r²SCAN+rVV10 run on BiMnSe2I (C2/m), calculated at 300 K finished: median heat-carrier speed in the least thermally conductive direction = 0.99 km/s, median phonon scattering time for heat-carrying modes in the direction of poorest heat conduction = 12 ps
HSE06 run on Ta2O5 (Cmmm) finished: softest optical mode frequency at q = 0 (negative if unstable) = -40.50 cm⁻¹
HSE12s run on tungsten digermanide (I4/mmm), under biaxial strain of +2.4% in the (110) plane finished: volume per atom = 15 Å^3/atom
r2SCAN run on ZnCrN2 (001) (Pna2_1), terminated by ZnCr over N and, on the other side, terminated by N over N and ZnCr finished: average surface formation energy = 1.29 J/m2, mean direction-averaged surface stress (tensile positive) = -0.3 N/m
r²SCAN+rVV10 run on LaLuO3(100)/WN(10-12) stack (remark: an idealized interface; this method failed its lab check) finished: inverse interfacial capacitance density in the optical limit = -0.5 m²/F, EOT adder in the frozen-ion approximation = -0.2 Å
r2SCAN run on Sc5BSe4 (I4/m) finished: real part of the relative permittivity at 633 nm = 5.0, imaginary part of the dielectric function at 633 nm = 7.7
r²SCAN and HSE06 run on BaGeIrO6 (P312) finished: stiffness matrix element C11 = 213 GPa, stiffness matrix element C12 = 106 GPa, stiffness matrix element C13 = 59.4 GPa, stiffness matrix element C33 = 129 GPa, stiffness matrix element C44 = 36.5 GPa, stiffness matrix element C15 = -17.4 GPa
r²SCAN+rVV10 run on TlReO2F4 (P-42_1m) finished: theoretical density = 5.96 g/cm³
HSE06 run on HZO (Pc), lanthanum-aluminum pair (La_Hf–Al_Zr), ordered mixed crystal finished: complex binding energy for Al_Zr′ + La_Hf′ -> (Al_Zr-La_Hf)′′ (energy released on pairing) = 0.12 eV
r2SCAN run on AgCuTl2S4 (I-4) finished: heat of formation = -0.3 eV per atom
HSEsol run on CaSm2Se4 (I-42d) (remark: 4f moments left out) finished: net magnetic moment μ = 0.0 μB/atom
r²SCAN+U run on LiCoRuF6 (P-31c) finished: average volume of lithium atoms by Bader partitioning = 2.8 Å³, average volume of cobalt atoms by Bader partitioning = 9.0 Å³, average volume of ruthenium atoms by Bader partitioning = 12.2 Å³, average volume of fluorine atoms by Bader partitioning = 12.3 Å³
PET-OMat-S (machine-learned potential) run on CaNiAl4Ge2 (R-3m) (remark: without LO-TO splitting) finished: highest Γ-point phonon frequency = 291 cm⁻¹
r2SCAN run on Ti2NbC3 (Pnma) finished: heat of formation = -0.9 eV per atom
HSE06 run on Pt8NiPd (P4/m), under biaxial strain of -1.6% in the (001) plane finished: density of states N(E) averaged over approximately EF ± 0.2 eV = 0.521 states/eV per atom, DOS spin polarization near EF = -34.84 %, max. atomic spin moment ms = 1.448 Bohr magnetons
r2SCAN run on Ag26ZnF27 (Fm-3m) finished: volume per atom = 15 Å^3/atom
vdW-DF3-opt1 run on MgHg3Se2Te2 (Cmm2) finished: heat of formation = -0.3 eV per atom
r²SCAN+rVV10 shifted to the HSE06 gap run on RbTlSe (P3m1) finished: refractive index in the long-wavelength limit = 2.43, electronic part of the relative permittivity (εel) = 5.88, refractive index n (λ = 589 nm) = 2.87, long-wavelength Δn = 0.109, birefringence (λ = 589 nm) = 0.090, threshold energy for direct absorption of 1 per micrometer = 2.12 eV
r²SCAN+U run on SrCuZnF6 (C2) finished: net magnetization = 0.092 T
r2SCAN run on YNiSb (P6_3mc) finished: interband part of Im ε(ω) at a photon energy of 0.5 eV = 13, interband part of Im ε(ω) at a photon energy of 0.75 eV = 12, interband part of Im ε(ω) at a photon energy of 1 eV = 9.6, interband part of Im ε(ω) at a photon energy of 1.25 eV = 9.8, interband part of Im ε(ω) at a photon energy of 1.5 eV = 9.8, interband part of Im ε(ω) at a photon energy of 2 eV = 32
r²SCAN+rVV10 run on RhVTe2 (110) (P2_1/m) (remark: perhaps lowered by a distortion) finished: surface energy per unit area = 0.8 J/m2
HSE12s run on Cr6PdPtN2 (Fm-3m), +6.75% shear strain between [001] and [110] finished: net magnetic moment μ = 2.2 μB/atom
MACE-MPA-0 (machine-learned potential) run on Ti4Ga3Hg (I4/mmm) finished: single-crystal elastic constant C44 = 101.5 GPa, VRH Poisson's ratio = 0.287, longitudinal sound speed in the polycrystalline material = 5.256 km/s, shear sound speed (polycrystalline) = 2.871 km/s, elastic Debye temperature θD = 374.5 K
r2SCAN run on BeZnSe2 (P3m1), under uniaxial strain of -4.5% in the [0001] direction, other dimensions fixed finished: E_strained − E_unstrained = 21.99 meV per atom, σ_uniaxial (tensile > 0) = -7.953 GPa